DFT results

According to r2SCAN, K2AuP (potassium gold phosphide) [#63] has a volume of the unit cell of 448.2 Å³ and a number of atoms in the cell of 16.
According to r²SCAN+rVV10, MgZrTe3 (magnesium zirconium telluride) [#141] has a unit cell volume (Z = 16) of 2554 Å³.